Task: estimate the hybrid DFT (HSE06) result for NaZn₂ReN₄ (P1̄, triclinic).
Answer: calculated least direct gap 3.13 eV

Q: What does hybrid DFT (HSE06) give for Cu₂Al₂Se₃S (C2, monoclinic)?
A: The calculated least direct gap is 2.46 eV, the density is 4.43 g/cm³ and the energy above competing phases is 5 meV/atom.

Q: What does hybrid DFT (HSE06) give for Pb₂ZnTeO₆ (R3̄, rhombohedral)?
A: The calculated least direct gap is 3.50 eV and the calculated band gap with spin-orbit coupling is 2.80 eV.

Task: estimate the DFT (r2SCAN) result for Cd₂P₂Se₆ (R3̄, rhombohedral).
Answer: calculated least direct gap 1.94 eV

Q: What does hybrid DFT (HSE06) give for cubic perovskite CsMgH₃?
A: The calculated least direct gap is 4.96 eV.

Task: estimate the hybrid DFT (HSE06) result for K₃YIr₂O₉ (P6₃/mmc, hexagonal).
Answer: calculated least direct gap 2.03 eV and density 5.55 g/cm³

Q: What does hybrid DFT (HSE06) give for Na₂CdSiO₄ (Pmn2₁, orthorhombic)?
A: The calculated least direct gap is 4.00 eV.

Q: What does hybrid DFT (HSE06) give for KAu5S4 (I4/m)?
A: The calculated least direct gap is 1.80 eV, the density is 6.57 g/cm³ and the energy above competing phases is 63 meV/atom.

Q: What does r2SCAN+rVV10 give for orpiment (As₂S₃)?
A: The calculated least direct gap is 2.35 eV.
In experiments on As2S3 (phase not stated), the smallest direct gap is 2.9 eV (single crystal, optical absorption and reflectivity).

Task: estimate the DFT (PBE) result for AgBaYSe3 (Cmcm).
Answer: calculated least direct gap 1.61 eV

Task: estimate the r2SCAN+U result for Bi2FeGaO6 (C2/m).
Answer: calculated least direct gap 1.88 eV

Task: estimate the r2SCAN+U result for Cs2FeScO4 (Pc).
Answer: calculated least direct gap 3.58 eV

Q: What does hybrid DFT (HSE06) give for Bi(HCO₂)₃ (R3m, rhombohedral)?
A: The calculated least direct gap is 5.74 eV and the calculated band gap with spin-orbit coupling is 3.98 eV.

Q: What does DFT (r2SCAN) give for double perovskite Ba₂LuTaO₆?
A: The calculated least direct gap is 3.97 eV.

Q: What does HSEsol give for tetragonal BiOBr (P4/nmm)?
A: The calculated least direct gap is 3.39 eV, the density is 8.03 g/cm³ and the energy above competing phases is -76 meV/atom.
In the lab, it shows a smallest direct gap of 3.0 eV (293 K, optical absorption) and a density of 8.082 g/cm³ (tetragonal, E0_1 type).

Q: What does hybrid DFT (HSE06) give for Be2GaPTe2 (P3m1)?
A: The calculated least direct gap is 1.45 eV.